First-principles data

DFT-r2SCAN run on Y3Mg3CuAgAu (space group P-6) finished: interband ε2 (3 eV) = 7.2, interband ε2 (5 eV) = 5.5
r2SCAN+rVV10 run on Y4SnTeSe2 (space group P2/m) finished: interband ε2 (3 eV) = 7.0, interband ε2 (5 eV) = 8.0
DFT-r2SCAN run on CaMgPt2Al2 (space group P-3m1) finished: interband ε2 (3 eV) = 9.1, interband ε2 (5 eV) = 5.1
DFT-r2SCAN run on Pt3 Ru1 (space group P4/mmm) finished: interband ε2 (3 eV) = 15, interband ε2 (5 eV) = 4.7
DFT-r2SCAN run on Au1 Cu2 Pt9 (space group P4/mmm) finished: interband ε2 (0.5 eV) = 122, interband ε2 (0.75 eV) = 100, interband ε2 (1 eV) = 50, interband ε2 (1.25 eV) = 33, interband ε2 (1.5 eV) = 27, interband ε2 (2 eV) = 21
DFT-r2SCAN run on In1 N1 Sc1 Zr2 (space group P4/mmm) finished: interband ε2 (3 eV) = 18, interband ε2 (5 eV) = 6.7
DFT-r2SCAN run on In4 Ir1 Y1 (space group Cmcm) finished: interband ε2 (0.5 eV) = 60, interband ε2 (0.75 eV) = 39, interband ε2 (1 eV) = 30, interband ε2 (1.25 eV) = 29, interband ε2 (1.5 eV) = 27, interband ε2 (2 eV) = 22
DFT-r2SCAN run on Cu1 Hf1 Ti1 (space group I4mm) finished: interband ε2 (3 eV) = 14, interband ε2 (5 eV) = 9.9
DFT-r2SCAN run on TiVCP (space group P-3m1) finished: interband ε2 (3 eV) = 13, interband ε2 (5 eV) = 11
DFT-r2SCAN run on κ-Zr₉Mo₄S finished: interband ε2 (0.5 eV) = 85, interband ε2 (0.75 eV) = 65, interband ε2 (1 eV) = 47, interband ε2 (1.25 eV) = 36, interband ε2 (1.5 eV) = 35, interband ε2 (2 eV) = 29
DFT-r2SCAN run on Cr1 Pt1 Ta6 (space group I4/mmm) finished: interband ε2 (0.5 eV) = 93, interband ε2 (0.75 eV) = 63, interband ε2 (1 eV) = 54, interband ε2 (1.25 eV) = 46, interband ε2 (1.5 eV) = 35, interband ε2 (2 eV) = 23
DFT-r2SCAN run on MgRh6Bi4 (space group P-6m2) finished: interband ε2 (0.5 eV) = 52, interband ε2 (0.75 eV) = 38, interband ε2 (1 eV) = 31, interband ε2 (1.25 eV) = 28, interband ε2 (1.5 eV) = 24, interband ε2 (2 eV) = 20
DFT-r2SCAN run on Ag1 Au4 Ga1 (space group Imma) finished: interband ε2 (3 eV) = 7.1, interband ε2 (5 eV) = 4.7
DFT-r2SCAN run on Sr2Pd3Si2 (space group C2/m) finished: interband ε2 (0.5 eV) = 32, interband ε2 (0.75 eV) = 38, interband ε2 (1 eV) = 28, interband ε2 (1.25 eV) = 26, interband ε2 (1.5 eV) = 21, interband ε2 (2 eV) = 10
DFT-r2SCAN run on Al4 Ni1 Sc1 (space group Pmma) finished: interband ε2 (0.5 eV) = 45, interband ε2 (0.75 eV) = 28, interband ε2 (1 eV) = 35, interband ε2 (1.25 eV) = 43, interband ε2 (1.5 eV) = 44, interband ε2 (2 eV) = 30
DFT-r2SCAN run on Ga7 Sc1 (space group Fm3̄m) finished: interband ε2 (3 eV) = 14, interband ε2 (5 eV) = 4.0